## LaNbO4 (lanthanum niobate) [P2_1/c], temperature: 300
DFT-r2SCAN results
largest eigenvalue of κ_lat (r2SCAN, phonon BTE, T = 300 K): 3.61 W/m-K
isotopically pure average lattice thermal conductivity at 300 K (r2SCAN, BTE): 2.97 W/m-K
four-phonon (4ph) share of scattering among the phonons responsible for heat transport at 300 K from the Peierls–Boltzmann equation in r2SCAN: 5 %
phonon mean free path at which the normalized cumulative κL reaches 0.5 (BTE with r2SCAN, T = 300 K): 16.0 nm